Calculated properties

R-3m PdCoO2(01-12) on R-3m CdCN2(11-20) by r2SCAN+rVV10 with HSE06 band edges (remark: this method failed a lab check: a barrier's change between two metals on one substrate) -> n-type barrier height 2.20 eV, p-type barrier height 1.40 eV
platinum(001) on top of lithium niobate (11−20) by r2SCAN+rVV10 with HSE06 band edges -> n-type barrier height 1.54 eV